I-42d CuBSe2(110) on R-3m Bi2Te2Se(0001) was studied in r²SCAN+rVV10 with HSE06 band edges, where its barrier height for holes going from CuBSe2 to Bi2Te2Se equals -0.187 eV and its barrier height for electrons going from Bi2Te2Se to CuBSe2 equals 1.86 eV.

Within r²SCAN+rVV10 with HSE06 band edges, the cubic LaAlO3(110)/GaSb(110) heterojunction is found to have a barrier height for holes going from LaAlO3 to GaSb of -3.71 eV and a barrier height for electrons going from GaSb to LaAlO3 of 0.543 eV.

Within r²SCAN+rVV10 with HSE06 band edges, the SnSe2(0001)/ZrMo2O8(20-1) heterojunction is found to have a barrier height for holes going from SnSe2 to ZrMo2O8 of 2.69 eV and a barrier height for electrons going from ZrMo2O8 to SnSe2 of -0.373 eV.

Within r²SCAN+rVV10 with HSE06 band edges, the cubic ZnS(100)/Bi2MoO6(100) heterojunction is found to have a barrier height for holes going from ZnS to Bi2MoO6 of 1.04 eV and a barrier height for electrons going from Bi2MoO6 to ZnS of 1.40 eV.

Pa-3 MgTe2(100) on Fm-3m PbSe(100) was studied in r²SCAN+rVV10 with HSE06 band edges, where its barrier height for holes going from MgTe2 to PbSe equals -0.807 eV.

the Ar(110)/cubic ZnS(110) heterojunction was studied in r²SCAN+rVV10 with HSE06 band edges, where its barrier height for holes going from Ar to ZnS equals -4.53 eV and its barrier height for electrons going from ZnS to Ar equals 2.48 eV.

Within r²SCAN+rVV10 with HSE06 band edges, the tetragonal PbTiO3(100)/cubic ZnS(110) heterojunction is found to have a barrier height for holes going from PbTiO3 to ZnS of -0.21 eV and a barrier height for electrons going from ZnS to PbTiO3 of -0.76 eV.

the CuBr(110)/MoSe2(0001) heterojunction was studied in r²SCAN+rVV10 with HSE06 band edges, where its barrier height for holes going from CuBr to MoSe2 equals 0.0708 eV and its barrier height for electrons going from MoSe2 to CuBr equals 0.857 eV.